Simulation summary

monoclinic Li3Bi2NpSe6 in C2/m was studied in r2SCAN, where its magnetic moment equals 0.00 μB per atom.
Within HSE06, as a correction to r2SCAN, a (0 0 1) slab of monoclinic LuTiO3Br in C2/m (atoms: as cut, against: SiC) is found to have a surface ionisation energy by HSE06 of 7.59 eV and a surface electron affinity by HSE06 of 3.36 eV.